First-principles data

compound & space group & method & remark & total magnetic moment per formula unit [μB] \\
\hline
SrCaRu2O6 & Imm2 & PBE & another spin order may be lower & 2.90 \\
FeNi5 & Cmmm & r2SCAN+rVV10 & - & 6.59 \\
Li4NiFe3(PO4)4 & Pm & r2SCAN+U & - & 2.00 \\
CsPt2As3 & R-3m & r2SCAN & - & 0.00 \\
CuAlBr4 & P-42c & r2SCAN+D4 & - & 0.00 \\
Co6AgNi & P-6m2 & LDA & another spin order may be lower & 10.68 \\
HfAuAl & P4122 & r2SCAN & - & 0.77 \\
1T-VSe2 & - & r2SCAN+rVV10 & the magnetic order is undecided & 1.08 \\
Y7Au2Se2 & Imm2 & r2SCAN & - & 2.70 \\
Zr5Ge3O16 & I-4 & r2SCAN & - & 0.00 \\
Sr2CdAs2 & Cmc21 & r2SCAN+rVV10 & - & 0.00 \\
MnNi2RhN & P4/mmm & r2SCAN & - & 0.39 \\